| Formula | Space group | Functional | Result |
|---|---|---|---|
| cubic CsCaBr₃ | - | r2SCAN+rVV10 | unit cell volume 181.0 Å³; number of atoms in the cell 5 |
| α-Zr | P63/mmc | MS2 | conventional cell volume (2 atoms) 46.46 Å³ |